DFT results

PdNiSn2 in Pmn21 by vdW-DF → unit cell volume 160.1 Å³, number of formula units Z 2
RbSb2F7 in P21/m by r2SCAN → volume of the conventional unit cell (Z = 2) 377.4 Å³
Ta2NiSi2 in Immm by HSE06 → volume of the conventional unit cell (Z = 2) 139.1 Å³, volume per atom 13.91 Å³
Ti2VB2 in P4/mbm by PBE → cell volume (10 atoms) 111.5 Å³
1T-VSe2 by HSE06+D3(BJ) → cell volume V 56.94 Å³, number of formula units Z 1
NaGaSiO4 in I-4 by r2SCAN → unit cell volume 188.5 Å³, number of atoms in the cell 14, volume per atom 13.46 Å³
Ca2CoZnO2Se2 in P3m1 by SevenNet-0 (machine-learned potential) (remark: not the ground state) → unit cell volume (Z = 1) 154.1 Å³
P-Ti3AlC by r2SCAN → unit cell volume 72.54 Å³, number of atoms in the cell 5, volume per atom 14.51 Å³
ZnHgSnGeP4 in I-4 by PBEsol+D3(BJ) → cell volume 345.0 Å³, number of atoms in the cell 16
MgZnW2O8 in P2 by PET-OMat-S (machine-learned potential) → unit cell volume (12 atoms) 138.2 Å³, volume per atom 11.51 Å³
LiAgAs2Te4 in Cm by r2SCAN+rVV10 → unit cell volume (16 atoms) 425.9 Å³
In2GaN3 in P3m1 by PBE → unit-cell volume 87.95 Å³, number of atoms in the cell 6, volume per atom 14.66 Å³
AlTe3 in Ibam by r2SCAN+D4 → volume of the unit cell 1401 Å³, number of atoms in the cell 32, volume per atom 43.79 Å³
Ni2Cu3Al2 in C2/m by MACE-MPA-0 (machine-learned potential) → unit cell volume (Z = 2) 168.6 Å³
LaNiSn in P-62m by r2SCAN → cell volume V 199.3 Å³, number of atoms in the cell 9
Sc3GeSe2 in Immm by r2SCAN+rVV10 → unit cell volume (12 atoms) 245.2 Å³